According to DFT-r2SCAN, EuCr₂As₂ [I4/mmm] has a modulus of the chromium nuclear quadrupole coupling e²Qq/h of 7.84 MHz, a max. NQR freq. (Cr) of 3.96 MHz, an electric field gradient (EFG) Vzz at arsenic nuclei of 8.36 ×10²¹ V/m², an As-site field-gradient asymmetry parameter of 0.28, a modulus of the arsenic nuclear quadrupole coupling e²Qq/h of 62.8 MHz and a max. NQR freq. (As) of 31.8 MHz.
At the DFT-r2SCAN level, the (310) surface plane of Sr₃Ta₄O₁₂ [Im3̄] shows a γ_surf of 1.28 J m-2.
According to DFT-PBEsol, KGaO₂ [I4̄2d] has a lowest zone-center optical phonon frequency (negative if imaginary) of 99.63 1/cm, an average high-frequency dielectric constant of 3.184, a directionally averaged long-wavelength refractive index of 1.784 and a linear birefringence (e-ray index minus o-ray index) of -0.024.
According to DFT-r2SCAN, TaV₂C [C222₁] has a calculated Eg of 0.00 eV.
According to r2SCAN+rVV10, Y₆NiBi₂ [P6̄2m] has an electric field gradient (EFG) Vzz at nickel nuclei of 6.45 ×10²¹ V/m², a Ni-site field-gradient asymmetry parameter of 0.00, a modulus of the nickel nuclear quadrupole coupling e²Qq/h of 25.3 MHz, a max. NQR freq. (Ni) of 12.6 MHz, an electric field gradient (EFG) Vzz at bismuth nuclei of -9.23 ×10²¹ V/m² and a Bi-site field-gradient asymmetry parameter of 0.00.
At the r2SCAN+rVV10 level, Rb₂MgCl₄ [I4/mmm] shows an electric field gradient (EFG) Vzz at rubidium nuclei of -0.88 ×10²¹ V/m², a Rb-site field-gradient asymmetry parameter of 0.00, a modulus of the rubidium nuclear quadrupole coupling e²Qq/h of 2.85 MHz, a max. NQR freq. (Rb) of 1.42 MHz, an electric field gradient (EFG) Vzz at magnesium nuclei of -0.40 ×10²¹ V/m² and a Mg-site field-gradient asymmetry parameter of 0.00.
At the DFT-r2SCAN level, Li₂SrGeO₂S₂ [C2] shows an electron effective mass at 11° from c* of 0.42 m0, an electron effective mass at 11° from the a axis of 0.48 m0 and a me*[010] of 0.51 m0.
According to r2SCAN+rVV10, CdIn₄As₄S [R3m] (at 600 K) has a force from third-order IFCs as % of that from second-order IFCs at classical thermal displacements of 28, a percent of heat-carrying phonon scattering due to four-phonon processes of 41 and a percentage of κ_lat carried by phonon coherences of 3.
At the r2SCAN+rVV10 level, cubic CdS(110)/tetragonal InGaAs₂(100) [zincblende (110)] shows a work of separation W_sep of 1.30 J m-2, a smallest atom-to-atom distance between the two slabs of 2.54 Å and a potential energy step across the interfacial dipole layer of 0.31 eV.
At the DFT-r2SCAN level, Ta₃Fe₈In [P3m1] shows a logarithmic derivative of the magnetic moment with respect to volume of 1.28 and a K of 174 GPa.
At the r2SCAN+U level, Cu(BF₄)F [C2/c] shows an electric field gradient (EFG) Vzz at copper nuclei of 23.2 ×10²¹ V/m², a Cu-site field-gradient asymmetry parameter of 0.38, a modulus of the copper nuclear quadrupole coupling e²Qq/h of 123 MHz, a max. NQR freq. (Cu) of 63.1 MHz, an electric field gradient (EFG) Vzz at boron nuclei of 0.195 ×10²¹ V/m² and a B-site field-gradient asymmetry parameter of 0.75.
At the DFT-r2SCAN level, Na6Mo10O33 [P-1] shows a conduction-band effective mass along a of 1.2 m0 and an effective electron mass at 4° to the b* axis of 26 m0.